Computed values

1. ZnCN2 in I-42d: r²SCAN unit-cell volume (32 atoms) 417.6 Å³, volume per atom 13.05 Å³